With r²SCAN, we obtain for O4 Se1 Sr5 (space group C2/m) a unit cell volume (20 atoms) of 408.3 Å³.
With BLYP, we obtain for Ir2 Y3 Zn1 (space group P4/mmm) a volume of the unit cell (6 atoms) of 130.1 Å³ and a volume per atom of 21.68 Å³.
With GGA-PBEsol, we obtain for Al1 O3 Y1 (space group R-3c) a unit cell volume (hexagonal axes) of 304.1 Å³, a number of formula units Z of 6 and a volume per atom of 10.14 Å³.
Calculations on Bi1 Cl1 O2 Sr1 (space group Cmmm) with r2SCAN+rVV10 yield a unit cell volume of 399.6 Å³ and a number of atoms in the cell of 20.
With PET-OMat-S (machine-learned potential), we obtain for LaMgBiSb (space group P4/nmm) a unit cell volume of 233.1 Å³ and a number of formula units Z of 2.
Calculations on Li3AgO4 (space group Pmmm) with GGA-PBEsol yield a cell volume V (8 atoms) of 97.82 Å³ and a volume per atom of 12.23 Å³.
Calculations on Al3 Ga1 In2 N7 Sc1 (space group Cm) with r²SCAN yield a unit cell volume of 348.7 Å³ and a number of formula units Z of 2.
Calculations on Au3 Sn1 Sr4 (space group Pmm2) with r²SCAN yield a unit cell volume (8 atoms) of 247.6 Å³ and a volume per atom of 30.95 Å³.
Calculations on BaAg2Al (space group P63/mmc) with r²SCAN yield a conventional cell volume (Z = 2) of 215.2 Å³.
With GGA-PBEsol, we obtain for Mg3 S1 Se1 Te1 (space group Imm2) a cell volume V (Z = 2) of 324.2 Å³.
Calculations on Cd1 Se3 Te1 Zn3 (space group R3m) with vdW-DF2 yield a cell volume (hexagonal axes) of 701.3 Å³ and a number of formula units Z of 3.
Calculations on Fe2 Ga3 (space group P-3m1) with DFT-LDA yield a unit cell volume (Z = 1) of 67.67 Å³ and a volume per atom of 13.53 Å³.
With GGA-PBE, we obtain for Ge1 In1 O7 Si1 Y1 (space group P1) a volume of the conventional unit cell (Z = 1) of 147.0 Å³.
With PET-OMat (a learned potential that was trained on PBE), at its own relaxed structure and not DFT's, we obtain for L12 FePd3 (space group Pm-3m) a unit cell volume (Z = 1) of 58.76 Å³.
With r²SCAN, we obtain for Gd3 In1 (space group Pm-3m) a unit cell volume (Z = 1) of 116.7 Å³.
With DFT-LDA, we obtain for ZnZrO2Se (space group P4/mmm) a conventional cell volume of 86.84 Å³ and a number of atoms in the cell of 5.
Calculations on ordered W0.5Mo0.5 (space group Pmmm) with MACE-MPA-0 (machine-learned potential) yield a unit cell volume (8 atoms) of 126.8 Å³.
With optB86b-vdW, we obtain for F4 Pb1 (space group I4_1/amd) a volume of the conventional unit cell (20 atoms) of 270.2 Å³.
With HSE, we obtain for YF3 (space group P63/mmc) a unit-cell volume of 92.77 Å³ and a number of formula units Z of 2.
With r²SCAN, we obtain for Ge1 Ir2 Sn1 Ta2 (space group Pm) a unit cell volume of 452.2 Å³ and a number of atoms in the cell of 24.
With GFN1-xTB (tight binding), we obtain for C5 Si3 (space group P-43m) a cell volume V of 77.23 Å³, a number of formula units Z of 1 and a volume per atom of 9.653 Å³.
With r2SCAN+D3(BJ), we obtain for O4 P1 Sc1 (space group P2_1/c) a volume of the unit cell of 109.7 Å³ and a number of formula units Z of 2.
With r²SCAN, we obtain for Ca1 In2 N2 (space group P6_3/mmc) a unit cell volume (10 atoms) of 162.8 Å³.
With r²SCAN, we obtain for Nb1 O4 Pr1 (space group C2/c) a cell volume V of 329.3 Å³ and a number of formula units Z of 4.